{"compound": "In2Ga2PAs3", "space_group": "R3m", "method": "PET-MAD-S 1.6 (machine-learned potential)", "cell volume V (hexagonal axes) [Å³]": 599.0, "number of formula units Z": 3}
{"compound": "AlIn3N4", "space_group": "R3m", "method": "optPBE-vdW", "cell volume V (hexagonal axes) [Å³]": 354.9, "number of formula units Z": 3}
{"compound": "Ag3SBr", "space_group": "Cmcm", "method": "r2SCANh", "cell volume V [Å³]": 905.2, "number of formula units Z": 8, "volume per atom [Å³]": 22.63}
{"compound": "Ni3MnLu4Si4", "space_group": "P21/m", "method": "LDA", "cell volume V [Å³]": 363.1, "number of atoms in the cell": 24}
{"compound": "Al2In2N3P", "space_group": "P3m1", "method": "PBEsol", "cell volume V [Å³]": 117.5, "number of atoms in the cell": 8}
{"compound": "TmO2H2Br", "space_group": "P21/m", "method": "r2SCAN+rVV10", "cell volume V (12 atoms) [Å³]": 145.0}
{"compound": "CsPbClI2", "space_group": "Pmmm", "method": "PET-OMAD-S (machine-learned potential)", "cell volume V [Å³]": 210.3, "number of formula units Z": 1, "volume per atom [Å³]": 42.07}
{"compound": "Pb2HfSnO6", "space_group": "Fm-3m", "method": "LDA", "cell volume V (Z = 4) [Å³]": 540.1}
{"compound": "Cr5TaN6", "space_group": "P-6m2", "method": "PBE", "cell volume V [Å³]": 103.5, "number of atoms in the cell": 12}
{"compound": "gittinsite (ZrCaSi2O7)", "method": "r2SCAN", "cell volume V (Z = 2) [Å³]": 273.2}
{"compound": "CoPt3Cu2", "space_group": "P3m1", "method": "EAM (force field)", "cell volume V [Å³]": 78.52, "number of atoms in the cell": 6}
{"compound": "BiRbF4", "space_group": "P21/m", "method": "r2SCAN", "cell volume V [Å³]": 193.3, "number of atoms in the cell": 12}
{"compound": "MgLa2BaO5", "space_group": "Immm", "method": "r2SCAN", "cell volume V [Å³]": 280.3, "number of formula units Z": 2}
{"compound": "ferroelectric NbLiO3", "space_group": "R3c", "method": "PBEsol", "cell volume V (hexagonal axes) [Å³]": 315.2, "number of formula units Z": 6}
{"compound": "Al4CuPt5", "space_group": "P4/mmm", "method": "PET-OMat-S (machine-learned potential)", "cell volume V (10 atoms) [Å³]": 145.2}
{"compound": "In3As2Sb", "space_group": "P2/m", "method": "PET-MAD-S 1.6 (machine-learned potential)", "cell volume V (12 atoms) [Å³]": 296.9}
{"compound": "Si2SeS", "space_group": "P21/m", "method": "r2SCAN+rVV10", "cell volume V [Å³]": 162.8, "number of formula units Z": 2}
{"compound": "TaV5", "space_group": "P-62m", "method": "PBEsol", "cell volume V [Å³]": 84.96, "number of formula units Z": 1, "volume per atom [Å³]": 14.16}
{"compound": "GaMg2SbN4", "space_group": "Pmn21", "method": "r2SCAN", "cell volume V (Z = 2) [Å³]": 205.4}
{"compound": "Sr2TeI2", "space_group": "P-3m1", "method": "r2SCAN+D3(BJ)", "cell volume V (Z = 1) [Å³]": 210.9}
{"compound": "Cd2PbAs4", "space_group": "Pnma", "method": "r2SCAN", "cell volume V (28 atoms) [Å³]": 757.4}
{"compound": "Nb2CAs MAX phase", "space_group": "P63/mmc", "method": "r2SCAN", "cell volume V [Å³]": 115.0, "number of formula units Z": 2, "volume per atom [Å³]": 14.38}
{"compound": "IrSb3", "space_group": "Im-3", "method": "revPBE", "cell volume V (32 atoms) [Å³]": 840.0, "volume per atom [Å³]": 26.25}
{"compound": "Rb2KCsTe2", "space_group": "P-3m1", "method": "PET-OMAD-S (machine-learned potential)", "cell volume V [Å³]": 247.1, "number of atoms in the cell": 6}